Computed values

We ran Boltzmann equation in r2SCAN on rhombohedral Sr3(BO3)2 in R-3c and found that its relative coherence contribution to the lattice thermal conductivity at 300 K (BTE, r2SCAN) is 37.46 %, its lattice thermal conductivity anisotropy κ_max/κ_min at 300 K (r2SCAN) is 1.09, its κ_lat along the lowest-conductivity axis (T = 300 K, r²SCAN) is 1.21 W m-1 K-1, its average frequency-normalised phonon broadening at 300 K at the r2SCAN level is 4.5 % and its κ_l,avg (300 K, phonon BTE, r2SCAN) is 1.28 W m-1 K-1.

We ran r2SCAN with HSE06 band edges on N on O's site in LaY7O12 in C2/c (site 8f at 0.11 0.13 0.76) and found that its ZPL of the conduction-band-to-defect transition (initial charge state 0) is 3.15 eV, its relaxation energy E_rel (electron capture, initial charge 0) is 0.99 eV, its mean phonon energy ħω for electron capture at q = 0 is 50 meV, its lower bound to the Huang-Rhys S factor for electron capture at a centre in charge state 0 is 19.7 and its PL band maximum ħω_max for radiative capture of a CBM electron in charge state 0 is 2.15 eV.

We ran r2SCAN+SOC on electrons in Ba2MoO3F4 in Cc and found that its thermopower S with 1e+18 carriers/cm³ at 300 K is -700 μV/K, its thermopower S with 1e+19 carriers/cm³ at 300 K is -502 μV/K, its thermopower S with 1e+20 carriers/cm³ at 300 K is -304 μV/K and its thermopower S with 1e+21 carriers/cm³ at 300 K is -109 μV/K.

When tetragonal Ag2GeSn in P4/mmm is calculated with DFT-PBEsol, the bulk modulus is 87 GPa.